First-principles data

* amorphous SiO2/HfO2 with an oxide layer of 75% Ca and 25% Sr: DFT-r2SCAN (remark: a learned potential made the glass) ΔVth -0.994 V, increase in stack thickness 2.14 Å, (E − E_crystalline oxide) per cation -0.762 eV